Calculated properties

Ca<sub>2</sub>O<sub>8</sub>SnTi<sub>2</sub> (C2/m) by HSE06 → calculated minimum direct energy gap 4.84 eV
Li2Cd2O3 (C2/m) by HSE06 → calculated minimum direct energy gap 1.82 eV, calculated band gap with SOC 1.64 eV
glaserite-type K<sub>3</sub>O<sub>8</sub>V<sub>2</sub>Y by GW (G0W0 from r²SCAN) → calculated minimum direct energy gap 6.15 eV, quasiparticle weight at the valence band maximum 0.75, QP weight at the CBM 0.77, calculated band gap with SOC 6.02 eV, calculated E<sub>g</sub>^dir (with SOC) 6.13 eV
BaMgO<sub>6</sub>SrTe (F-43m) by GW (G0W0 from r²SCAN) → calculated minimum direct energy gap 5.09 eV, quasiparticle weight at the valence band maximum 0.78, QP weight at the CBM 0.84, calculated band gap with SOC 5.09 eV, calculated E<sub>g</sub>^dir (with SOC) 5.09 eV